Crystal  Symmetry  Functional  Lowest optical phonon at the zone centre (negative if imaginary) [cm⁻¹]
MoIrGeSi  P4mm, no. 99  PET-OMat-S (machine-learned potential)  43.45